HSE run on Al2SiO5 glass, substitutional La on the Al site (La_Al), mean across sites (remark: this method missed its lab check; a learned potential made the glass; HSE06 spreads holes too much in silica) finished: +1 → 0 charge transition level above the valence band top, atoms fixed in the relaxed structure of charge state +1 = 2.67 eV, EC − Et, vertical transition +1 → 0 = 3.07 eV
HSE run on La2Hf2O7 glass, substitutional F on the O site (F_O), mean across sites (remark: this method missed its lab check; a learned potential made the glass; only 2 of 6 sites gave a value) finished: 0 → +1 charge transition level above the valence band top, atoms fixed in the relaxed structure of charge state 0 = 3.78 eV, EC − Et, vertical transition 0 → +1 = 1.53 eV